{"compound": "CuBe2GaSe4", "space_group": "I-42m", "method": "GW (G0W0 from r2SCAN)", "spectral weight of the quasiparticle peak at the VBM": 0.74, "Z factor at the conduction band edge": 0.80}
{"compound": "Ruddlesden-Popper Sr2HfO4", "space_group": "I4/mmm", "system": "Cl on O's site, site 4e at 0 0 0.16, in the growth that favours it most", "method": "r2SCAN with HSE06 band edges", "remark": "The perfect crystal gains by a distortion that a defect or a carrier set off in another calculation, so it is probably unstable at 0 K, and these numbers are for the undistorted form", "formation energy in the +1 charge state with the Fermi level at the valence band maximum [eV]": -2.93, "formation energy in the 0 charge state with the Fermi level at the valence band maximum [eV]": 2.34}
{"compound": "monoclinic Na₃Zn₂AuO₆", "space_group": "C2/m", "method": "r²SCAN", "Au–O nearest-neighbor distance [angstrom]": 2.02, "Zn–O nearest-neighbor distance [angstrom]": 2.13, "Na–O nearest-neighbor distance [angstrom]": 2.34}
{"compound": "Be2VN3", "space_group": "Cmc21", "method": "r²SCAN", "D_calc [g/cm³]": 3.55, "energy relative to the most stable decomposition products [meV/atom]": 44, "cohesive energy per atom [eV per atom]": 5.53}